First-principles data

r²SCAN predicts that La<sub>6</sub>Sn<sub>2</sub>N [No. 225] has a ΔE<sub>hull</sub> of 80 meV/atom, an atomisation energy per atom of 4.68 eV per atom, a density of states at the Fermi level of 0.86 per eV per atom, a band value of the electronic specific heat coefficient of 18.18 mJ/(mol K²), a density ρ of 6.71 g cm⁻³ and a DFT+SOC formation energy of -0.804 eV per atom.

r²SCAN gives Sc6Co5Ru [Immm] a ΔE<sub>hull</sub> of 10 meV/atom, an atomisation energy per atom of 4.85 eV per atom, a density of states at the Fermi level of 0.26 per eV per atom, a band value of the electronic specific heat coefficient of 7.3 mJ/(mol K²) and a density ρ of 5.89 g cm⁻³.

r²SCAN+rVV10 gives RbMnZrSe<sub>3</sub> [No. 63] a ΔE<sub>hull</sub> of 14 meV/atom, an atomisation energy per atom of 4.46 eV per atom, a density of states at the Fermi level of 0.28 per eV per atom, a band value of the electronic specific heat coefficient of 3.96 mJ/(mol K²) and a density ρ of 5.00 g cm⁻³.

r²SCAN gives PbBiInO<sub>6</sub> [No. 102] a ΔE<sub>hull</sub> of 15 meV/atom, an atomisation energy per atom of 3.92 eV per atom, a density of states at the Fermi level of 0.019 per eV per atom, a band value of the electronic specific heat coefficient of 0.36 mJ/(mol K²), a density ρ of 8.51 g cm⁻³ and a DFT+SOC formation energy of -1.111 eV per atom.

r²SCAN predicts that Hf<sub>2</sub>MoPd [No. 225] has a ΔE<sub>hull</sub> of 46 meV/atom, an atomisation energy per atom of 6.02 eV per atom, a density of states at the Fermi level of 0.39 per eV per atom, a band value of the electronic specific heat coefficient of 3.68 mJ/(mol K²), a density ρ of 13.02 g cm⁻³ and a DFT+SOC formation energy of -0.412 eV per atom.

r²SCAN gives TiCuAgZn [No. 216] a ΔE<sub>hull</sub> of 122 meV/atom, an atomisation energy per atom of 3.27 eV per atom, a density of states at the Fermi level of 0.44 per eV per atom, a band value of the electronic specific heat coefficient of 4.12 mJ/(mol K²) and a density ρ of 8.08 g cm⁻³.

r²SCAN predicts that ZrTaAu [P4/nmm] has a ΔE<sub>hull</sub> of 57 meV/atom, an atomisation energy per atom of 6.04 eV per atom, a density of states at the Fermi level of 0.80 per eV per atom, a band value of the electronic specific heat coefficient of 5.67 mJ/(mol K²), a density ρ of 13.52 g cm⁻³ and a DFT+SOC formation energy of -0.360 eV per atom.

r²SCAN+rVV10 predicts that Cu<sub>2</sub>HgGeTe<sub>3</sub>S [No. 8] has a ΔE<sub>hull</sub> of 36 meV/atom, an atomisation energy per atom of 3.12 eV per atom, a density of states at the Fermi level of 0.016 per eV per atom, a band value of the electronic specific heat coefficient of 0.32 mJ/(mol K²), a density ρ of 6.54 g cm⁻³ and a DFT+SOC formation energy of -0.167 eV per atom.

r²SCAN predicts that La<sub>4</sub>Rh<sub>12</sub>B<sub>3</sub>As [No. 229] has a ΔE<sub>hull</sub> of 51 meV/atom, an atomisation energy per atom of 5.82 eV per atom, a density of states at the Fermi level of 0.61 per eV per atom, a band value of the electronic specific heat coefficient of 28.8 mJ/(mol K²) and a density ρ of 9.60 g cm⁻³.

r²SCAN gives BaRhNpS3 [P21/m] a ΔE<sub>hull</sub> of 84 meV/atom, an atomisation energy per atom of 5.18 eV per atom, a density of states at the Fermi level of 0.41 per eV per atom, a band value of the electronic specific heat coefficient of 5.82 mJ/(mol K²), a density ρ of 6.27 g cm⁻³ and a DFT+SOC formation energy of -1.740 eV per atom.

r²SCAN gives Pu<sub>3</sub>SnH [No. 221] a ΔE<sub>hull</sub> of 0.0 meV/atom, an atomisation energy per atom of 3.69 eV per atom, a density of states at the Fermi level of 2.41 per eV per atom, a band value of the electronic specific heat coefficient of 28.35 mJ/(mol K²), a density ρ of 12.49 g cm⁻³ and a DFT+SOC formation energy of -0.573 eV per atom.

r²SCAN predicts that Zr4CoCuAs2 [Pm] has a ΔE<sub>hull</sub> of 29 meV/atom, an atomisation energy per atom of 5.46 eV per atom, a density of states at the Fermi level of 0.59 per eV per atom, a band value of the electronic specific heat coefficient of 11.20 mJ/(mol K²) and a density ρ of 7.40 g cm⁻³.

r²SCAN predicts that CuHf<sub>4</sub>N<sub>3</sub> [No. 166] has a ΔE<sub>hull</sub> of 85 meV/atom, an atomisation energy per atom of 6.88 eV per atom, a density of states at the Fermi level of 0.25 per eV per atom, a band value of the electronic specific heat coefficient of 4.80 mJ/(mol K²), a density ρ of 12.91 g cm⁻³ and a DFT+SOC formation energy of -1.417 eV per atom.

r²SCAN predicts that Y<sub>3</sub>Zn<sub>8</sub> [No. 71] has a ΔE<sub>hull</sub> of 23 meV/atom, an atomisation energy per atom of 2.59 eV per atom, a density of states at the Fermi level of 0.55 per eV per atom, a band value of the electronic specific heat coefficient of 14.3 mJ/(mol K²) and a density ρ of 6.29 g cm⁻³.

r²SCAN predicts that Sc11Pd4Ag9 [Cmmm] has a ΔE<sub>hull</sub> of 33 meV/atom, an atomisation energy per atom of 4.06 eV per atom, a density of states at the Fermi level of 0.70 per eV per atom, a band value of the electronic specific heat coefficient of 39.4 mJ/(mol K²) and a density ρ of 6.80 g cm⁻³.

r²SCAN predicts that Mg<sub>6</sub>Ir<sub>2</sub>Pt [No. 164] has a ΔE<sub>hull</sub> of 42 meV/atom, an atomisation energy per atom of 3.80 eV per atom, a density of states at the Fermi level of 0.20 per eV per atom, a band value of the electronic specific heat coefficient of 4.32 mJ/(mol K²), a density ρ of 8.11 g cm⁻³ and a DFT+SOC formation energy of -0.427 eV per atom.

r²SCAN gives LaMg3Al2 [Immm] a ΔE<sub>hull</sub> of 88 meV/atom, an atomisation energy per atom of 2.89 eV per atom, a density of states at the Fermi level of 0.24 per eV per atom, a band value of the electronic specific heat coefficient of 3.36 mJ/(mol K²) and a density ρ of 3.02 g cm⁻³.

r²SCAN gives SrAlSi [No. 194] a ΔE<sub>hull</sub> of 0.0 meV/atom, an atomisation energy per atom of 3.82 eV per atom, a density of states at the Fermi level of 0.40 per eV per atom, a band value of the electronic specific heat coefficient of 2.85 mJ/(mol K²) and a density ρ of 3.17 g cm⁻³. When SrAlSi (phase not stated) is measured, the Sommerfeld coefficient is 5.4 mJ/(mol K²).

r²SCAN+rVV10 predicts that intermetallic Na2SrZnBi2 [Pmc2_1] has a ΔE<sub>hull</sub> of 0.0 meV/atom, an atomisation energy per atom of 2.44 eV per atom, a density of states at the Fermi level of 0.005 per eV per atom, a band value of the electronic specific heat coefficient of 0.066 mJ/(mol K²), a density ρ of 5.86 g cm⁻³ and a DFT+SOC formation energy of -0.596 eV per atom.

r²SCAN predicts that VWMo [No. 38] has a ΔE<sub>hull</sub> of 10 meV/atom, an atomisation energy per atom of 6.20 eV per atom, a density of states at the Fermi level of 0.42 per eV per atom, a band value of the electronic specific heat coefficient of 2.94 mJ/(mol K²), a density ρ of 12.29 g cm⁻³ and a DFT+SOC formation energy of -0.097 eV per atom.

r²SCAN gives MoFe2 [Fd-3m] a ΔE<sub>hull</sub> of 149 meV/atom, an atomisation energy per atom of 4.84 eV per atom, a density of states at the Fermi level of 1.00 per eV per atom, a band value of the electronic specific heat coefficient of 7.11 mJ/(mol K²) and a density ρ of 8.85 g cm⁻³.

r²SCAN gives Ce<sub>2</sub>Ti<sub>2</sub>O<sub>5</sub>Se<sub>2</sub> [No. 139] a ΔE<sub>hull</sub> of 12 meV/atom, an atomisation energy per atom of 6.40 eV per atom, a density of states at the Fermi level of 0.43 per eV per atom, a band value of the electronic specific heat coefficient of 11.2 mJ/(mol K²) and a density ρ of 5.55 g cm⁻³.

r²SCAN+rVV10 gives Ag<sub>5</sub>Au<sub>2</sub>Te<sub>4</sub> [No. 12] a ΔE<sub>hull</sub> of 83 meV/atom, an atomisation energy per atom of 3.04 eV per atom, a density of states at the Fermi level of 0.27 per eV per atom, a band value of the electronic specific heat coefficient of 6.9 mJ/(mol K²), a density ρ of 8.44 g cm⁻³ and a DFT+SOC formation energy of 0.007 eV per atom.

r²SCAN gives Ti<sub>2</sub>Cr<sub>2</sub>AlC<sub>3</sub> [No. 194] a ΔE<sub>hull</sub> of 0.0 meV/atom, a density of states at the Fermi level of 0.20 per eV per atom, a band value of the electronic specific heat coefficient of 3.84 mJ/(mol K²) and a density ρ of 4.96 g cm⁻³.